compound, symmetry, functional, ρ × λ (worst axis) [×10⁻¹⁶ Ω m²]
Sr3Pt2P3, Cmcm, r2SCAN, 139